Calculated properties

| crystal | symmetry | functional | bulk modulus [GPa] |
|---|---|---|---|
| Ru7Al | Fm-3m | PBEsol | 301 |
| Ti4C2BiS | P-6m2 | r2SCAN | 146 |
| Er3Ru2Ge3 | Cmcm | r2SCAN | 115 |
| Ti2RhS4 | C2/m | PET-MAD-S 1.6 (machine-learned potential) | 97 |
| Pb2Ge3 | R3m | PET-OMat-S (machine-learned potential) | 39 |
| Ta2Ni9Zn | P4/mmm | r2SCAN | 224 |
| CaMnRuP2 | I-4m2 | r2SCAN | 105 |
| K2CaPbBr6 | R3 | PBEsol | 21 |
| SnIrTe | P21 | r2SCAN | 116 |
| Ti2Mn2CoIrGe2 | P-4m2 | r2SCAN | 230 |
| NbGe | P2_13 | r2SCAN | 170 |
| GdMgIn | P-62m | r2SCAN | 56 |
| C6H6LiNO4 | P21/c | r²SCAN+rVV10 | 25 |
| Ca4LaIn5 | P4/mmm | r2SCAN | 40 |
| BaSnAs | P2_1/m | PET-MAD-S 1.6 (machine-learned potential) | 35 |
| Ni7ZnAs2 | I4/mmm | r2SCAN | 178 |